{"compound": "Fe3GaC", "space_group": "R-3m", "method": "DFT-r2SCAN", "conventional cell volume (hexagonal axes) [Å³]": 169.2, "number of atoms in the cell": 15}
{"compound": "TlBiF6", "space_group": "R-3", "method": "DFT-r2SCAN", "conventional cell volume (hexagonal axes, 24 atoms) [Å³]": 391.1, "volume per atom [Å³]": 16.29}
{"compound": "ordered Sr0.75Ca0.25Cl2", "space_group": "I4/mmm", "method": "HSE12s", "conventional cell volume (24 atoms) [Å³]": 662.5, "volume per atom [Å³]": 27.60}
{"compound": "Cd2SiSeS3", "space_group": "P1", "method": "DFT-PBEsol", "conventional cell volume (7 atoms) [Å³]": 162.1}
{"compound": "C12H36AgBiI12N4", "space_group": "P-1", "method": "r2SCAN+rVV10", "conventional cell volume [Å³]": 972.8, "number of atoms in the cell": 66, "volume per atom [Å³]": 14.74}
{"compound": "Ni5CuSn6", "space_group": "P-3m1", "method": "PET-OMat-S (machine-learned potential)", "conventional cell volume [Å³]": 212.5, "number of formula units Z": 1}
{"compound": "Y3HfO", "space_group": "Pm-3m", "method": "LAK", "conventional cell volume (Z = 1) [Å³]": 118.1}
{"compound": "Sr2HfPtO6", "space_group": "C2/m", "method": "DFT-PBEsol", "conventional cell volume (20 atoms) [Å³]": 255.4}
{"compound": "Ti3Mn3InSb", "space_group": "Amm2", "method": "DFT-PBEsol", "remark": "doubtful", "conventional cell volume (Z = 2) [Å³]": 246.4}
{"compound": "hollandite KRu4O8", "method": "DFT-PBE", "conventional cell volume (Z = 2) [Å³]": 313.3}
{"compound": "Y2Fe4Si3Ge", "space_group": "Amm2", "method": "PET-OMat-S (machine-learned potential)", "conventional cell volume (20 atoms) [Å³]": 303.5, "volume per atom [Å³]": 15.18}
{"compound": "Zr3ZnN", "space_group": "Cmcm", "method": "DFT-PBEsol", "conventional cell volume (20 atoms) [Å³]": 332.8}
{"compound": "YTiSbO6", "space_group": "P312", "method": "DFT-r2SCAN", "conventional cell volume [Å³]": 112.5, "number of atoms in the cell": 9, "volume per atom [Å³]": 12.50}
{"compound": "strontium hafnate (SrHfO3)", "space_group": "R3m", "method": "WC", "conventional cell volume (hexagonal axes) [Å³]": 206.8, "number of formula units Z": 3}
{"compound": "In5N2P2As", "space_group": "R3m", "method": "PET-OMat-S (machine-learned potential)", "conventional cell volume (hexagonal axes, 30 atoms) [Å³]": 678.8, "volume per atom [Å³]": 22.63}
{"compound": "RbNa2Ag3P2", "space_group": "R-3m", "method": "DFT-PBEsol", "conventional cell volume (hexagonal axes, 24 atoms) [Å³]": 555.0, "volume per atom [Å³]": 23.12}